Task: estimate the VASP (PBEsol) result for tantalum-doped WS2 with a dopant concentration of 10^20.7 cm⁻³, grown at 1100 °C with anion share 0.75 and a hydrogen partial pressure of 10^0 bar (remark: hydrogen from H2 or its compound with the anion, whichever gives it the lower chemical potential; in holes, at the solubility limit).
Answer: log₁₀ of the upper limit on doping in cm⁻³ 20.97